| crystal | symmetry | theory | remark | result |
|---|---|---|---|---|
| CsMnSn$_{2}$Cl$_{8}$ | P$\bar{1}$, no. 2 | HSE06 | - | maximum absolute site-projected moment within Mn spheres 3.72 Bohr magnetons |
| TiBr2 | P-3m1 | HSE06 | - | maximum absolute site-projected moment within Ti spheres 1.60 Bohr magnetons |
| In6ReO12 | R-3 | HSE06 | - | maximum absolute site-projected moment within Re spheres 0.46 Bohr magnetons |
| CoAu$_{2}$F$_{8}$ | P2$_{1}$/c, no. 14 | HSE06 | - | maximum absolute site-projected moment within Co spheres 2.64 Bohr magnetons |
| BaIrF6 | R-3m | HSE06 | - | maximum absolute site-projected moment within Ir spheres 0.54 Bohr magnetons |
| Hg$_{2}$V$_{3}$Br$_{8}$ | C2/m, no. 12 | HSE06 | - | maximum absolute site-projected moment within V spheres 2.23 Bohr magnetons |
| Sm$_{2}$Mo$_{2}$O$_{7}$ | I4$_{1}$/a, no. 88 | HSE06 | 4f moments left out | maximum absolute site-projected moment within Mo spheres 1.14 Bohr magnetons |
| ZnIrCl$_{6}$ | C2, no. 5 | HSE06 | - | maximum absolute site-projected moment within Ir spheres 0.58 Bohr magnetons |
| Li$_{3}$CuFe$_{2}$O$_{6}$ | C2/m, no. 12 | HSE06 | - | maximum absolute site-projected moment within Fe spheres 4.03 Bohr magnetons; maximum absolute site-projected moment within Cu spheres 1.06 Bohr magnetons; maximum absolute site-projected moment within O spheres 0.41 Bohr magnetons |
| NaLiMn$_{2}$F$_{6}$ | R3, no. 146 | HSE06 | - | maximum absolute site-projected moment within Mn spheres 4.26 Bohr magnetons |
| Mg2Mn(PO4)2 | P21/c | HSE06 | - | maximum absolute site-projected moment within Mn spheres 4.27 Bohr magnetons |
| MgNi$_{2}$O$_{4}$ | Pmmn, no. 59 | HSE06 | - | maximum absolute site-projected moment within Ni spheres 0.94 Bohr magnetons; maximum absolute site-projected moment within O spheres 0.29 Bohr magnetons |
| Na$_{2}$BiSnCl$_{8}$ | P2/m, no. 10 | HSE06 | - | maximum absolute site-projected moment within Sn spheres 0.25 Bohr magnetons; maximum absolute site-projected moment within Cl spheres 0.12 Bohr magnetons |
| K$_{3}$MoO$_{4}$ | Pmn2$_{1}$, no. 31 | HSE06 | - | maximum absolute site-projected moment within Mo spheres 0.40 Bohr magnetons |
| Sr$_{2}$Ag(AsO$_{4}$)$_{2}$ | C2/m, no. 12 | HSE06 | - | maximum absolute site-projected moment within Ag spheres 0.52 Bohr magnetons |
| Pt$_{2}$O$_{2}$F$_{3}$ | C2/c, no. 15 | HSE06 | - | maximum absolute site-projected moment within Pt spheres 0.32 Bohr magnetons |
| Na$_{2}$AgTiF$_{8}$ | Cmmm, no. 65 | HSE06 | - | maximum absolute site-projected moment within Ag spheres 0.57 Bohr magnetons; maximum absolute site-projected moment within F spheres 0.12 Bohr magnetons |
| CaCu$_{3}$Mn$_{2}$Ru$_{2}$O$_{12}$ | C2/m, no. 12 | HSE06 | - | maximum absolute site-projected moment within Mn spheres 3.32 Bohr magnetons; maximum absolute site-projected moment within Ru spheres 1.44 Bohr magnetons; maximum absolute site-projected moment within Cu spheres 0.70 Bohr magnetons |
| MgV3O8 | Cm | HSE06 | - | maximum absolute site-projected moment within V spheres 0.75 Bohr magnetons |
| CaCoF$_{5}$ | Cm, no. 8 | HSE06 | - | maximum absolute site-projected moment within Co spheres 3.14 Bohr magnetons; maximum absolute site-projected moment within F spheres 0.17 Bohr magnetons |
| K3UI2Br6 | No. 12 | HSE06 | - | maximum absolute site-projected moment within U spheres 1.20 Bohr magnetons |
| Ca3Mo2O7 | Cc | HSE06 | - | maximum absolute site-projected moment within Mo spheres 1.00 Bohr magnetons |
| Tc2Br3F3 | P2/c | HSE06 | - | maximum absolute site-projected moment within Tc spheres 0.99 Bohr magnetons |
| CsRbHg2F8 | I-4 | HSE06 | - | maximum absolute site-projected moment within Hg spheres 0.35 Bohr magnetons; maximum absolute site-projected moment within F spheres 0.17 Bohr magnetons |
| Mn(NH$_{3}$)$_{2}$I$_{2}$ | C2/m, no. 12 | HSE06 | - | maximum absolute site-projected moment within Mn spheres 4.21 Bohr magnetons |
| BaCo$_{2}$(PO$_{4}$)$_{2}$ | P2$_{1}$/c, no. 14 | HSE06 | - | maximum absolute site-projected moment within Co spheres 2.56 Bohr magnetons |
| KCaZnF6 | Imma | HSE06 | - | maximum absolute site-projected moment within Zn spheres 0.30 Bohr magnetons; maximum absolute site-projected moment within F spheres 0.17 Bohr magnetons |
| FrCuNiF$_{6}$ | Imma, no. 74 | HSE06 | - | maximum absolute site-projected moment within Ni spheres 1.68 Bohr magnetons; maximum absolute site-projected moment within Cu spheres 1.26 Bohr magnetons; maximum absolute site-projected moment within F spheres 0.18 Bohr magnetons |
| CsTi$_{2}$Cl$_{7}$ | P2/c, no. 13 | HSE06 | - | maximum absolute site-projected moment within Ti spheres 0.79 Bohr magnetons |
| K$_{2}$Na$_{2}$IO$_{6}$ | C2/m, no. 12 | HSE06 | - | maximum absolute site-projected moment within O spheres 0.24 Bohr magnetons |
| Ag$_{2}$PdAuI$_{6}$ | P$\bar{1}$, no. 2 | HSE06 | - | maximum absolute site-projected moment within Au spheres 0.23 Bohr magnetons; maximum absolute site-projected moment within I spheres 0.10 Bohr magnetons |
| Na$_{3}$NbBr$_{7}$ | Cm, no. 8 | HSE06 | - | maximum absolute site-projected moment within Nb spheres 0.70 Bohr magnetons |